Computed values

Pt5Cu6Zn (Immm) | r²SCAN | formation enthalpy -0.22 eV atom⁻¹
AuCoHf4 (P4/mmm, #123) | r²SCAN | C11 238 GPa | C12 63.1 GPa | C13 115 GPa | C33 171 GPa | C44 80.5 GPa | C66 57.3 GPa
CuPd2Zr2 (P4/mbm, #127) | r²SCAN | DOS at EF 0.72 per eV per atom
bilayer with PtTeS on top of MoTe2 | r²SCAN+rVV10 with HSE06 band edges (remark: unreliable, as it has next to no gap) | conduction band offset (PtTeS relative to MoTe2) -1.16 eV
As2Ba2Cd(011) surface (Cmc21, #36) | r²SCAN+rVV10 | surface formation energy 0.71 J/m^2
AlB2GaO6 (R-3, #148), calculated at 600 K | r²SCAN | frequency ω at which the normalized cumulative κL of 100 nm grains reaches 50% 156 1/cm | frequency ω at which the normalized cumulative κL of 100 nm grains reaches 90% 414 1/cm
BrGe2Pr3 (P-3m1, #164) | r²SCAN+rVV10 | bulk modulus K 47 GPa
rubidium cobalt trichloride (RbCoCl3) (P63/mmc, #194) | r²SCAN+U+rVV10 | mean atoms-in-molecules (AIM) charge on Rb 0.89 e | mean atoms-in-molecules (AIM) charge on Co 1.25 e | mean atoms-in-molecules (AIM) charge on Cl -0.71 e
CoLa2 (P-1, #2) | r²SCAN | (ρλ)_max (worst transport axis) 44.2 ×10⁻¹⁶ Ω m² | current spin polarization 29 %
Sn3Yb5 (I4/mcm, #140) | r²SCAN | DOS at EF 1.71 per eV per atom
Cl5CsPa (C2/c, #15) | r²SCAN+rVV10 | ΔE_hull 69 meV/atom | cohesion energy 4.34 eV atom⁻¹ | volumetric mass density 3.95 g/cm3 | SOC-corrected formation energy -2.313 eV atom⁻¹
B2GaP2Sb (P3m1, #156) | PET-OMat-S (machine-learned potential) | minimum optical phonon frequency ω_min at the Γ point (imaginary modes negative) 83.09 1/cm